Simulation summary

Crystal	Space group	Method	Result
PdAuAgGa	I-4m2, #119	PET-OMat-S (machine-learned potential)	conventional cell volume 132.3 Å³; number of formula units Z 2; volume per atom 16.53 Å³
PtPdTl	C2/m, #12	optPBE-vdW	conventional cell volume (12 atoms) 218.3 Å³